SG4 predicts that the (11-20) surface of rhombohedral KBiSTe (R3m, No. 160) (8.6 Å thin film) has a surface ionization energy of 4.31 eV.
hybrid DFT (HSE06) gives the (010) surface of monoclinic Tl2Se5 (C2/m, No. 12) (12.3 Å thin film) a surface ionization energy of 4.83 eV.
DFT (r2SCAN) predicts that the (010) surface of orthorhombic NaCu3O2 (Ibam, No. 72) has a surface ionization energy of 4.56 eV.
HLE17 gives the (100) surface of AuAsO3 (C2/m) (7.3 Å film) a surface ionization energy of 7.67 eV.
DFT (LDA) gives the (110) surface of Ba2CdAsBi (Cmc21) (13.7 Å film) a surface ionization energy of 2.35 eV.
DFT-PBEsol predicts that the (11-20) surface of rhombohedral MgSnO3 (R3c, No. 161) (10.5 Å thin film) has a surface ionization energy of 6.83 eV.
hybrid DFT (HSE06) gives the (103) surface of Y2Se3 (Fddd) (ending in Y2Se3 over Y2Se3, from the bulk band edges) a surface ionization energy of 5.79 eV.
hybrid DFT (HSE06) gives the (11-1) surface of monoclinic Cu2Ga2TeSe3 (C2, No. 5) (Cu termination above GaSe2, from the bulk band edges) a surface ionization energy of 5.48 eV.
r2SCAN+rVV10 gives the (110) surface of monoclinic CsGaTe2 (C2/c, No. 15) (2 Te termination above Ga, from the bulk band edges) a surface ionization energy of 4.68 eV.
DFT (r2SCAN) gives the (001) surface of monoclinic La3CuO6 (P2/m, No. 10) (a half-occupied layer of LaO2 termination above La, from the bulk band edges) a surface ionization energy of 5.28 eV.
hybrid DFT (HSE06) gives a neutral selenium antisite on the platinum site (Se_Pt) in a sheet of MnPt2Se6 (27-atom supercell) an ionization energy of 5.85 eV.
DFT (r2SCAN) predicts that the (110) surface of tetragonal ZnBeTe2 (I-42d, No. 122) has a surface ionization energy of 5.48 eV.
hybrid DFT (HSE06) gives the (10-12) surface of Ca6FeN5 (P63/mcm) (ending in Ca over N, Ca, N, Ca and N, from the bulk band edges) a surface ionization energy of 2.34 eV.
r2SCAN+rVV10 predicts that the (10-2) surface of monoclinic C10H14N2O8P2Zn2 (P21/c, No. 14) (H termination above O, PO (out of CPO), Zn (out of ZnH) and 2 O, from the bulk band edges) has a surface ionization energy of 7.51 eV.
DFT (r2SCAN) predicts that the (40-1) surface of monoclinic Cu2TiS3 (C2/m, No. 12) (CuS termination above S, from the bulk band edges) has a surface ionization energy of 5.24 eV.
DFT (r2SCAN) predicts that the (10-14) surface of CaVO2 (R-3m) has a surface ionization energy of 1.52 eV.